When Ir6TiZr5 [C2/m] is calculated with r2SCAN meta-GGA, the E_hull is 4 meV/atom, the cohesive energy of the solid is 7.30 eV per atom, the total density of states (TDOS) at EF is 0.34 per eV per atom, the unrenormalized Sommerfeld coefficient γ0 is 9.6 mJ/(mol K²), the mass density is 12.93 g cm⁻³ and the spin-orbit-corrected formation energy per atom is -0.970 eV per atom.
We ran r2SCAN meta-GGA on Ga2CoZr6H10 [P-62c] and found that its E_hull is 95 meV/atom, its cohesive energy of the solid is 4.09 eV per atom, its total density of states (TDOS) at EF is 0.16 per eV per atom, its unrenormalized Sommerfeld coefficient γ0 is 7.2 mJ/(mol K²) and its mass density is 6.31 g cm⁻³.
When NH4Gd(C2O4)2·H2O [P2/c] is calculated with r2SCAN+rVV10, the lattice vibrational entropy at 50 K is 27 J/(mol K), the lattice vibrational entropy at 100 K is 86 J/(mol K), the lattice vibrational entropy at 200 K is 202 J/(mol K), the lattice vibrational entropy at 298 K is 298 J/(mol K), the lattice vibrational entropy at 600 K is 521 J/(mol K) and the lattice vibrational entropy at 1000 K is 727 J/(mol K).
When TaUB4 [P6/mmm] is calculated with r2SCAN meta-GGA, the E_hull is 0.0 meV/atom, the cohesive energy of the solid is 7.14 eV per atom, the total density of states (TDOS) at EF is 0.36 per eV per atom, the unrenormalized Sommerfeld coefficient γ0 is 5.04 mJ/(mol K²), the mass density is 12.66 g cm⁻³ and the spin-orbit-corrected formation energy per atom is -0.794 eV per atom.
We ran r2SCAN meta-GGA on Cr2CoSeS3 [Imm2] and found that its CV at 50 K is 25.2 J/(mol K), its CV at 100 K is 79.1 J/(mol K), its CV at 200 K is 136.5 J/(mol K), its CV at 298 K is 155.4 J/(mol K), its CV at 600 K is 169.4 J/(mol K) and its CV at 1000 K is 172.9 J/(mol K).
When Ga2Pd3Ca [P6/mmm] is calculated with r2SCAN meta-GGA, the E_hull is 11 meV/atom, the cohesive energy of the solid is 4.15 eV per atom, the total density of states (TDOS) at EF is 0.21 per eV per atom, the unrenormalized Sommerfeld coefficient γ0 is 2.88 mJ/(mol K²) and the mass density is 7.76 g cm⁻³.
We ran r2SCAN meta-GGA on Sc2Ni3Rh3 [Pmmm] and found that its E_hull is 55 meV/atom, its cohesive energy of the solid is 5.30 eV per atom, its total density of states (TDOS) at EF is 0.78 per eV per atom, its unrenormalized Sommerfeld coefficient γ0 is 14.72 mJ/(mol K²) and its mass density is 8.68 g cm⁻³.
We ran r2SCAN meta-GGA on ZnNi2Nb [Fm-3m] and found that its E_hull is 33 meV/atom, its cohesive energy of the solid is 4.53 eV per atom, its total density of states (TDOS) at EF is 0.96 per eV per atom, its unrenormalized Sommerfeld coefficient γ0 is 9.08 mJ/(mol K²) and its mass density is 8.86 g cm⁻³.
When Ba2WMoO8 [I-4] is calculated with r2SCAN meta-GGA, the CV at 50 K is 68 J/(mol K), the CV at 100 K is 133 J/(mol K), the CV at 200 K is 198 J/(mol K), the CV at 298 K is 232 J/(mol K), the CV at 600 K is 275 J/(mol K) and the CV at 1000 K is 289 J/(mol K).
When ZnMo4Nb5 [P4/mmm] is calculated with r2SCAN meta-GGA, the E_hull is 35 meV/atom, the cohesive energy of the solid is 5.72 eV per atom, the total density of states (TDOS) at EF is 0.53 per eV per atom, the unrenormalized Sommerfeld coefficient γ0 is 12.5 mJ/(mol K²) and the mass density is 9.16 g cm⁻³.
We ran r2SCAN meta-GGA on Rh2LaGe2 [P4/nmm] and found that its E_hull is 21 meV/atom, its cohesive energy of the solid is 5.46 eV per atom, its total density of states (TDOS) at EF is 0.57 per eV per atom, its unrenormalized Sommerfeld coefficient γ0 is 6.75 mJ/(mol K²) and its mass density is 8.75 g cm⁻³.
When Ti2PaBa3O9 [P-3m1] is calculated with r2SCAN meta-GGA, the E_hull is 0.0 meV/atom, the cohesive energy of the solid is 6.62 eV per atom, the total density of states (TDOS) at EF is 0.24 per eV per atom, the unrenormalized Sommerfeld coefficient γ0 is 8.2 mJ/(mol K²), the mass density is 6.88 g cm⁻³ and the spin-orbit-corrected formation energy per atom is -3.466 eV per atom.